Simulation summary

- TaTiV2Si8 in C222, No. 21: PET-OMat-S (machine-learned potential) conventional cell volume (Z = 2) 328.0 Å³, volume per atom 13.67 Å³